r2SCAN gives YNb4S8 (P63/mmc) an energy above hull of 0.0 meV/atom, a cohesive energy of 5.67 eV/atom, a states at Fermi level of 0.31 per eV per atom, an unenhanced Sommerfeld coefficient of 9.4 mJ/(mol K²) and a density of 4.43 g/cm³.
r²SCAN+rVV10 gives Cs3ZnBr5 (I4/mcm) a vibrational entropy (50 K) of 123.3 J/(mol K), a vibrational entropy (100 K) of 244.8 J/(mol K), a vibrational entropy (200 K) of 387.9 J/(mol K), a vibrational entropy (298 K) of 475.2 J/(mol K), a vibrational entropy (600 K) of 630.0 J/(mol K) and a vibrational entropy (1000 K) of 744.3 J/(mol K).
r2SCAN gives ZnGeP2 (P-4m2) a vibrational entropy (50 K) of 8.4 J/(mol K), a vibrational entropy (100 K) of 29.6 J/(mol K), a vibrational entropy (200 K) of 71.6 J/(mol K), a vibrational entropy (298 K) of 104.4 J/(mol K), a vibrational entropy (600 K) of 169.2 J/(mol K) and a vibrational entropy (1000 K) of 219.2 J/(mol K). When ZnGeP2 (I-42d) is measured, the standard entropy is 121.4 J/(mol K).
r²SCAN+rVV10 predicts that La6SiTe5 (C2/m) has an energy above hull of 0.0 meV/atom, a cohesive energy of 5.29 eV/atom, a states at Fermi level of 0.52 per eV per atom, an unenhanced Sommerfeld coefficient of 14.8 mJ/(mol K²), a density of 6.23 g/cm³ and a formation energy with spin-orbit coupling of -1.724 eV/atom.